DFT results

BiSbS3 in Pmn21 | rVV10 | unit-cell volume (Z = 4) 516.0 Å³